Calculations on Hg0.0625Mg0.9375S0.9375Te0.0625/In0.4375Al0.5625P on Ge(110) with HSE06 with spin–orbit coupling yield a calculated Eg(In₀.₄₃₇₅Al₀.₅₆₂₅P) of 2.196 eV.
Calculations on Si0.90625Sn0.09375/Si0.59375Ge0.40625 on Si0.25Ge0.75(001) with HSE06 with spin–orbit coupling yield a calculated Eg(Si₀.₅₉₃₇₅Ge₀.₄₀₆₂₅) of 0.772 eV.